Simulation summary

formula  space group  method  remark  result
Cu7 Li3 P4  No. 160  r2SCAN meta-GGA  -  conventional cell volume (hexagonal axes, 42 atoms) 538.0 Å³
In1 O6 Sb1 V2  No. 1  PBE+U  -  conventional cell volume 122.9 Å³; number of atoms in the cell 10
Cs2NaVO4  P21/m  r2SCAN meta-GGA  -  conventional cell volume 309.9 Å³; number of formula units Z 2
Ca1 Cu2 Y2  No. 127  r2SCAN meta-GGA  -  conventional cell volume (10 atoms) 242.7 Å³; volume per atom 24.27 Å³
Co1 Fe3 Ni4 Pt4  No. 25  DFT (PBE)  -  conventional cell volume 155.1 Å³; number of atoms in the cell 12
Bi2 Sb2 Ti1 Zr3  No. 156  HSE06 hybrid DFT  -  conventional cell volume 195.6 Å³; number of formula units Z 1
Sc2 Se3 Te1  No. 8  BEEF-vdW  -  conventional cell volume 286.1 Å³; number of formula units Z 2
Au2 Zr1  No. 139  r2SCAN meta-GGA  -  conventional cell volume (6 atoms) 112.6 Å³
PbBi2MgTe5  P3m1  r2SCAN meta-GGA  -  conventional cell volume (9 atoms) 305.5 Å³; volume per atom 33.94 Å³
Y3PtZn2  P-3m1  DFT (PBEsol)  -  conventional cell volume (Z = 1) 127.3 Å³
α-lithia  -  DFT-LDA  -  conventional cell volume (12 atoms) 91.23 Å³; volume per atom 7.602 Å³
Be (beryllium)  No. 194  WC  -  conventional cell volume 15.83 Å³; number of atoms in the cell 2
Ba1 Co1 O6 Pb1 U1  No. 216  OFR2  doubtful  conventional cell volume 527.7 Å³; number of atoms in the cell 40
Ni5 Pd1  No. 65  HSEsol  doubtful: the cell isn't fully relaxed  conventional cell volume 139.6 Å³; number of formula units Z 2; volume per atom 11.63 Å³
ZrCl2 (zirconium(II) chloride)  No. 42  PET-OMAD-S+D3(BJ) (machine-learned potential)  -  conventional cell volume (Z = 4) 243.4 Å³
Mg2Zn2S3Se  Cmm2  r2SCAN meta-GGA  -  conventional cell volume 350.5 Å³; number of atoms in the cell 16; volume per atom 21.90 Å³
Hf1 S4 Sn1  No. 74  DFT (PBE)  -  conventional cell volume 580.5 Å³; number of atoms in the cell 24
Al1 Ni14 Ta1  No. 123  r2SCAN meta-GGA  -  conventional cell volume 176.5 Å³; number of atoms in the cell 16
Pb7 S2 Se5  No. 71  PET-MAD-S 1.6 (machine-learned potential)  -  conventional cell volume (Z = 2) 805.6 Å³
Mo1 Na2 O6 Re1  No. 148  DFT (PBE)  -  conventional cell volume (hexagonal axes) 351.3 Å³; number of formula units Z 3
NiTa2  Fm-3m  EAM (force field)  -  conventional cell volume (Z = 4) 199.9 Å³; volume per atom 16.66 Å³
Lu3InN4  Cmmm  DFT (PBEsol)  -  conventional cell volume 207.6 Å³; number of formula units Z 2; volume per atom 12.97 Å³
Cu1 Ga1 Se3 Zn1  No. 20  r2SCAN+rVV10  -  conventional cell volume (Z = 4) 523.4 Å³
Ni1 Pd1 Si2  No. 11  SevenNet-0 (machine-learned potential)  -  conventional cell volume (Z = 2) 109.9 Å³